{"compound": "Ta2NbWCo2", "space_group": "Fmm2", "method": "HSE06", "conventional cell volume [Å³]": 356.5, "number of formula units Z": 4, "volume per atom [Å³]": 14.85}
{"compound": "Al5RuY3", "space_group": "P-62m", "method": "r²SCAN", "conventional cell volume [Å³]": 184.7, "number of formula units Z": 1}
{"compound": "Al3GaP3Sb", "space_group": "Cm", "method": "r²SCAN", "conventional cell volume [Å³]": 359.8, "number of atoms in the cell": 16}
{"compound": "MgPd", "space_group": "P4/mmm", "method": "r²SCAN", "conventional cell volume (Z = 1) [Å³]": 31.34}
{"compound": "MoZn2SrN4", "space_group": "Pmn2_1", "method": "r²SCAN", "conventional cell volume [Å³]": 223.0, "number of atoms in the cell": 16, "volume per atom [Å³]": 13.94}
{"compound": "Zr2AsO2", "space_group": "P6_3/mmc", "method": "PBE", "conventional cell volume (10 atoms) [Å³]": 151.2}
{"compound": "strontium zinc oxide", "space_group": "P3_121", "method": "MACE-MPA-0 (machine-learned potential)", "conventional cell volume (12 atoms) [Å³]": 189.9, "volume per atom [Å³]": 15.82}
{"compound": "WZ aluminum arsenide", "method": "PBEsol", "conventional cell volume (Z = 2) [Å³]": 91.58, "volume per atom [Å³]": 22.89}
{"compound": "PbSnPd4", "space_group": "Pmn2_1", "method": "PBEsol", "conventional cell volume (Z = 2) [Å³]": 204.1}
{"compound": "Co2Pt5RuSi8", "space_group": "Cm", "method": "MACE-MPA-0 (machine-learned potential)", "conventional cell volume [Å³]": 456.6, "number of formula units Z": 2}
{"compound": "CaO4", "space_group": "P2/m", "method": "SCAN+rVV10", "conventional cell volume [Å³]": 61.86, "number of atoms in the cell": 5}
{"compound": "Li2Ge4Te5", "space_group": "P-3m1", "method": "r2SCAN+rVV10", "conventional cell volume (11 atoms) [Å³]": 277.8, "volume per atom [Å³]": 25.25}